Simulation summary

Cu3AsS4 [Pmn21] was studied in r²SCAN+rVV10, where its magnetic moment equals 0.00 μB/formula unit.
YTiAg4 [No. 65] was studied in optB88-vdW (remark: another spin order may be lower), where its magnetic moment equals 1.01 μB/formula unit.
CdZn23Ga24O24N24 [No. 8] was studied in r²SCAN, where its magnetic moment equals 0.00 μB/formula unit.
Within HSEsol, PbSnTe2 [No. 123] is found to have a magnetic moment of 0.00 μB/formula unit.
CrFe2 [No. 164] was studied in GGA-PBEsol, where its magnetic moment equals 3.63 μB/formula unit.
Within HSEsol, Ba2MoCuN [No. 123] (remark: another spin order may be lower) is found to have a magnetic moment of 2.13 μB/formula unit.
Pd2As [No. 225] was studied in GGA-PBEsol, where its magnetic moment equals 0.00 μB/formula unit.
Within r²SCAN+rVV10, Ag2HgGeTe4 [I-42m] is found to have a magnetic moment of 0.00 μB/formula unit.
Within vdW-DF2, FeAl [Pm-3m] is found to have a magnetic moment of 0.65 μB/formula unit.
Within r²SCAN, Cu2HgGeTe2S2 [No. 42] is found to have a magnetic moment of 0.00 μB/formula unit.
CsKCdTe2 [No. 119] was studied in HSEsol, where its magnetic moment equals 0.00 μB/formula unit.
Within r²SCAN, Mg2ZrO4 [No. 74] is found to have a magnetic moment of 0.00 μB/formula unit.